Computed values

[DFT-r2SCAN] CaMg2Sb2 (P-3m1, trigonal): volume of the unit cell = 142.7 Å³, number of atoms in the cell = 5
[MACE-MPA-0 (machine-learned potential)] Ba2RuAgC (P4/mmm, tetragonal): cell volume V (Z = 1) = 137.0 Å³, volume per atom = 27.40 Å³
[DFT-r2SCAN] V4ZnInN2 (P-6m2): unit cell volume = 98.01 Å³, number of formula units Z = 1
[rVV10] Sc2GeSb2Te7 (P-3m1, trigonal): cell volume V = 383.6 Å³, number of formula units Z = 1
[DFT-PBEsol] Cd3O2Se (P-3m1, trigonal): cell volume V = 94.12 Å³, number of atoms in the cell = 6
[r2SCAN+rVV10] Ba2NiRh (R3m, rhombohedral): unit cell volume (hexagonal axes) = 396.0 Å³, number of formula units Z = 3
[DFT-r2SCAN] CsGaSi2O6 (C2221, orthorhombic): volume of the conventional unit cell (Z = 4) = 668.4 Å³
[r2SCAN+U] LiMnF3 (P3c1, trigonal): cell volume V (30 atoms) = 341.4 Å³